- orthorhombic Ag₂GeTeS₂ [Imm2]: DFT-r2SCAN unit cell volume 303.2 Å³, number of atoms in the cell 12, volume per atom 25.27 Å³
- cubic Sr₂AgO₆I [Fm-3m]: DFT-PBE unit cell volume (Z = 4) 600.6 Å³
- tetragonal MgS [P4₂/mnm]: DFT-PBEsol unit cell volume 188.1 Å³, number of atoms in the cell 8
- hexagonal WTi₃C₄ [P-6m2]: PET-OMAD-S (machine-learned potential) unit cell volume 83.32 Å³, number of formula units Z 1
- tetragonal Ca₂ZnN₂ [I4/mmm]: DFT-PBE unit cell volume 162.9 Å³, number of atoms in the cell 10
- rhombohedral BaHfO₂ [R3m]: MACE-MPA-0 (machine-learned potential) unit cell volume (hexagonal axes, 12 atoms) 240.4 Å³
- trigonal CdNiO₂ [P3m1]: DFT (LDA) unit cell volume (4 atoms) 51.07 Å³, volume per atom 12.77 Å³
- hexagonal Pd₂HfGa [P6₃/mmc]: DFT-r2SCAN unit cell volume 134.1 Å³, number of formula units Z 2, volume per atom 16.76 Å³
- tetragonal CuS [P4₂/mmc]: PET-OMat-S (machine-learned potential) unit cell volume (4 atoms) 72.43 Å³
- sulvanite-type Cu₃TaSe₄: DFT-r2SCAN unit cell volume (Z = 1) 182.1 Å³
- orthorhombic La₂O₃ [Pbcn]: DFT-PBE unit cell volume (20 atoms) 349.3 Å³
- monoclinic SnGe₂N₄ [P2₁/m]: DFT-r2SCAN unit cell volume 192.5 Å³, number of formula units Z 2, volume per atom 13.75 Å³
- rock salt ScN: rSCAN unit cell volume 91.35 Å³, number of formula units Z 4
- rhombohedral V₃S₂ [R32]: DFT (LDA) unit cell volume (hexagonal axes) 203.7 Å³, number of formula units Z 3
- triclinic Co₃AuO₆ [P-1]: r2SCAN+U unit cell volume (80 atoms) 793.6 Å³
- orthorhombic Y₂TiS₅ [Pnma]: DFT-r2SCAN unit cell volume 618.9 Å³, number of atoms in the cell 32
- trigonal NOF₃ [P-3m1]: r2SCAN+rVV10 unit cell volume (Z = 2) 135.0 Å³
- orthorhombic Ga₂Se₃: DFT-PBEsol unit cell volume 243.5 Å³, number of formula units Z 2, volume per atom 24.35 Å³
- cubic Rb₂Ni₂Cr₃O₁₂ [P2₁3]: r2SCAN+U unit cell volume 1094 Å³, number of atoms in the cell 76
- δ-HfN: DFT-r2SCAN unit cell volume (Z = 4) 91.84 Å³
- orthorhombic K₂ScTiAs₂O [Immm]: DFT-r2SCAN unit cell volume (Z = 2) 309.3 Å³, volume per atom 22.09 Å³
- trigonal Mg₂VN₂ [P-3m1]: DFT-r2SCAN unit cell volume 58.50 Å³, number of formula units Z 1
- orthorhombic Sr₂GeO₄ [Ama2]: DFT-r2SCAN unit cell volume 436.7 Å³, number of formula units Z 4, volume per atom 15.59 Å³
- tetragonal K₂Cu₄O₃ [I-4m2]: HSEsol unit cell volume (Z = 8) 1282 Å³, volume per atom 17.80 Å³
- NbWMo4 [P-1]: DFT-PBEsol unit cell volume (Z = 1) 94.28 Å³
- tetragonal Lu₂Ni₄SiP₃ [P4mm]: DFT-r2SCAN unit cell volume 136.1 Å³, number of atoms in the cell 10
- tetragonal Cu₁₆HgZn₇Ge₈S₃₂ [P-42m]: r2SCANh unit cell volume 1196 Å³, number of formula units Z 1
- monoclinic Li₂FeO₃ [C2/c]: r2SCAN+U unit cell volume (Z = 4) 199.7 Å³, volume per atom 8.320 Å³
- tetragonal La₂PtSiO₆ [P4/mmm]: SevenNet-0 (machine-learned potential) unit cell volume 125.9 Å³, number of atoms in the cell 10
- tetragonal Ba₂IrO₄ [I4/mmm]: r2SCAN+rVV10 unit cell volume 212.2 Å³, number of formula units Z 2, volume per atom 15.16 Å³
- MgZnSi [F-43m]: AM05 unit cell volume (12 atoms) 220.9 Å³
- tetragonal CuInSnSe₄ [I-4]: r2SCAN+rVV10 unit cell volume (14 atoms) 368.6 Å³